Computed values

Crystal & Symmetry & Method & Result \\
\hline
trigonal RbPt$_2$S$_3$ & P-3m1, no. 164 & r2SCAN + spin-orbit coupling & valence spin splitting 0.00 meV; valence spin splitting coefficient α 0.00 eV Å; conduction spin splitting 0.00 meV; conduction spin splitting coefficient α 0.00 eV Å \\
BaAu2InGe & P4/nmm & r²SCAN & states at the Fermi level per eV per atom of its element (Ba 5d) 0.53; states at the Fermi level per eV per atom of its element (Au 5d) 0.11; states at the Fermi level per eV per atom of its element (In 5s) 0.043; states at the Fermi level per eV per atom of its element (In 5p) 0.52; states at the Fermi level per eV per atom of its element (Ge 4s) 0.041; states at the Fermi level per eV per atom of its element (Ge 4p) 0.61 \\